W2B (I4/m), spin-orbit: if heavy; Eliashberg theory (on r2SCAN's linear response, with PBEsol's spin-orbit correction); isotropic Migdal–Eliashberg critical temperature 4.8 K; superconducting transition temperature from anisotropic Eliashberg theory in r2SCAN, including any correction for spin-orbit coupling 5.2 K; λe-ph 0.66; ω_log (r2SCAN, with any SOC correction) 20.3 meV; electronic heat capacity coefficient calculated with r2SCAN, after any correction for spin-orbit interaction 5.85 mJ/(mol K²); defect-free London length λL calculated with r2SCAN, including the spin-orbit correction if any 52 nm [experiment: W2B (I4/mcm): superconducting temperature 3.1 K; W2B (I4/mcm): Sommerfeld coefficient 5.19 mJ/(mol K²)]
hexagonal BiPd (P63/mmc, No. 194), spin-orbit: if heavy; Eliashberg theory (on r2SCAN's linear response, with PBEsol's spin-orbit correction); isotropic Migdal–Eliashberg critical temperature 0.3 K; superconducting transition temperature from anisotropic Eliashberg theory in r2SCAN, including any correction for spin-orbit coupling 0.3 K; λe-ph 0.44; ω_log (r2SCAN, with any SOC correction) 8.1 meV; electronic heat capacity coefficient calculated with r2SCAN, after any correction for spin-orbit interaction 2.78 mJ/(mol K²); defect-free London length λL calculated with r2SCAN, including the spin-orbit correction if any 39 nm [experiment: BiPd (monoclinic, P21): Sommerfeld coefficient 4.54 mJ/(mol K²) (single crystal, specific heat); BiPd (α, P21): superconducting temperature 3.7 K (single crystal, tunnel diode oscillator)]